Simulation summary

Ir6SnGe in P42/mcm by LDA (remark: doubtful: it includes the strain energy of another functional's geometry) → energy relative to the ordered I-42m structure 14.90 meV per atom